## Fm-3m K2Pt(110) on Fd-3m La2Zr2O7(110)
r²SCAN+rVV10 results
interface separation energy: 0.68 J/m²
shortest distance across the interface: 2.59 angstrom
potential step due to the interface dipole: -0.41 eV

## PaTeClO6 (Imma)
r²SCAN results
average Bader volume of Pa: 16.5 Å3
average Bader volume of Te: 8.4 Å3
average Bader volume of Cl: 30.3 Å3
average Bader volume of O: 15.8 Å3